Calculated properties

When Si on Hf's site next to Ta on Hf's site in monoclinic HfO2 (space group P21/c) is calculated with r2SCAN, the (2+/+) level relative to the valence band maximum is -0.16 eV, the (+/0) level relative to the valence band maximum is 3.85 eV and the acceptor ionization energy (0/-) is 4.09 eV.